Simulation summary

compound & space group & functional & remark & ΔE_mix vs. R3m CdHgSSe and R3m CdHgTeSe [meV per atom] \\
\hline
Cd2Hg2TeSSe2 & Pm & HSE06 & doubtful: it includes the strain energy of another functional's geometry & 9.911 \\